First-principles data

* CoTeO3 (cobalt tellurite) [Pnma]: r²SCAN+U Co-projected ⟨ωph⟩ 185 cm-1, Te-projected ⟨ωph⟩ 185 cm-1, O-projected ⟨ωph⟩ 406 cm-1
* LiMn4O8 [P212121]: r²SCAN+U Li-projected ⟨ωph⟩ 398 cm-1, Mn-projected ⟨ωph⟩ 321 cm-1, O-projected ⟨ωph⟩ 480 cm-1
* Cu2HgSnTeS3 [Cm]: r2SCAN Cu-projected ⟨ωph⟩ 109 cm-1, Hg-projected ⟨ωph⟩ 57 cm-1, Sn-projected ⟨ωph⟩ 134 cm-1, Te-projected ⟨ωph⟩ 119 cm-1, S-projected ⟨ωph⟩ 242 cm-1
* Ba7CaIr2O12 [R32]: r2SCAN phonon band centre 249 cm-1, Debye temperature from the first moment of the phonon density of states 477 K, width of the widest forbidden frequency range between phonon bands 14 cm-1, zero-point energy (ZPE) 46.2 meV atom⁻¹, isochoric specific heat capacity (298 K) 0.301 J/g·K
* Ba2SrIrO6 [C2/m]: r2SCAN Ba-projected ⟨ωph⟩ 87 cm-1, Sr-projected ⟨ωph⟩ 173 cm-1, Ir-projected ⟨ωph⟩ 200 cm-1, O-projected ⟨ωph⟩ 378 cm-1
* SrCaAl2Si2N6 [P1]: r2SCAN Sr-projected ⟨ωph⟩ 148 cm-1, Ca-projected ⟨ωph⟩ 196 cm-1, Al-projected ⟨ωph⟩ 445 cm-1, Si-projected ⟨ωph⟩ 526 cm-1, N-projected ⟨ωph⟩ 584 cm-1
* Sc2Te3 (scandium(III) telluride) [Immm]: r²SCAN+rVV10 Sc-projected ⟨ωph⟩ 178 cm-1, Te-projected ⟨ωph⟩ 99 cm-1
* TiCoP [Pnma]: r2SCAN Ti-projected ⟨ωph⟩ 260 cm-1, Co-projected ⟨ωph⟩ 236 cm-1, P-projected ⟨ωph⟩ 365 cm-1
* InSiP3 [Pnma]: r2SCAN phonon band centre 266 cm-1, Debye temperature from the first moment of the phonon density of states 511 K, width of the widest forbidden frequency range between phonon bands 55 cm-1, zero-point energy (ZPE) 49.5 meV atom⁻¹, isochoric specific heat capacity (298 K) 0.450 J/g·K
* β-lead dioxide: r2SCAN Pb-projected ⟨ωph⟩ 131 cm-1, O-projected ⟨ωph⟩ 379 cm-1
* MgSe (magnesium selenide) [R3m]: r²SCAN+rVV10 Mg-projected ⟨ωph⟩ 251 cm-1, Se-projected ⟨ωph⟩ 134 cm-1
* MgHgSe2 [Pmn21]: r²SCAN+rVV10 Mg-projected ⟨ωph⟩ 247 cm-1, Hg-projected ⟨ωph⟩ 58 cm-1, Se-projected ⟨ωph⟩ 141 cm-1